Computed values

According to DFT-r2SCAN, AlIrMnNi (F-43m) has an interband imaginary permittivity ε″ at 3 eV of 10 and an interband imaginary permittivity ε″ at 5 eV of 8.5.
According to r²SCAN+U, BaCrO6U (C2) has an atomic volume of 15.9 A^3/atom.
At the DFT-r2SCAN level, GeLaNNi2 (Cmcm) shows a single-crystal elastic constant C11 of 229 GPa, a single-crystal elastic constant C12 of 102 GPa, a single-crystal elastic constant C13 of 133 GPa, a single-crystal elastic constant C22 of 246 GPa, a single-crystal elastic constant C23 of 67.0 GPa and a single-crystal elastic constant C33 of 259 GPa.
At the r²SCAN+rVV10 level, SiTeY2 (I41/amd) shows a bulk elastic modulus of 66 GPa.
According to DFT-r2SCAN, Na3Rh2S6U (C2/m) has a net magnetic moment μ of 0.00 μ_B/atom.
According to DFT-PBEsol, Pt8Sb (C2/m) has an atomic volume of 15.5 A^3/atom.
At the r²SCAN+SOC level, In2SeTe2 (I41md) shows a Seebeck tensor component S_aa at 900 K without doping of 198 μV/K and an undoped c-axis Seebeck coefficient at 900 K of -597 μV/K.
At the DFT-r2SCAN level, Ca3Ni8Pd (R-3m) shows a magnetization of 0.21 T and a spin polarization of the density of states at the Fermi level of -50 %.
According to PET-OMat-S (machine-learned potential), BeZn5O6 (P31m) has an isotropic average of the lattice thermal conductivity tensor at 300 K of 18.11 W/mK, a phonon thermal conductivity κ_ph in the plane normal to c at 300 K of 17.32 W/mK, a κ_L,c(300 K) of 19.69 W/mK and a Tr(κ_L)/3 at 300 K with zero isotopic mass variance of 19.30 W/mK.
At the DFT-HSE06 level, BaCe2NiS5 (I4/mcm) shows a calculated minimum direct band gap of 2.24 eV.
At the DFT-r2SCAN level, magnesium heptaboride (Imma) shows a position of the strongest Raman peak of 503 cm^-1, a percent area of the most intense Raman band of 42, a Raman scattering efficiency of the most intense mode of 4600 ×10⁻⁹ per cm per sr, a Raman scattering efficiency integrated over the whole spectrum of 11000 ×10⁻⁹ per cm per sr and a mean ε_∞ of 8.61.
According to DFT-PBEsol, Ti4O5 (I4/m) (+2% biaxial strain in the (001) plane, other dimensions held) has a calculated band gap E_g of 0.00 eV.
According to DFT-HSE06, a (001)-oriented potassium tetraiodoaurate surface (P21/c) (20.3 Å film) has a calculated band gap E_g of 1.25 eV.
According to DFT-r2SCAN, RuScSn2 (I4/mmm) has a 5p orbital population per Sn atom (occupied states) of 2.6 and an occupied Sn 5p band centre relative to E_F of -3.35 eV.
At the rev-vdW-DF2 level, Ca2CuSi (Amm2) (on the lattice of Ca2IrSi) shows a DOS within ~0.2 eV of E_F of 0.757 states/eV per atom and a mean Fermi velocity ⟨v_F⟩ of 3.447 10⁵ m/s.
According to r²SCAN+rVV10, Br2Cl2NbORb (C2) has an energy above hull (E_hull) of 3 meV per atom, a crystal binding energy relative to isolated atoms of 4.21 eV/atom and a calculated density of 3.84 g/cm³.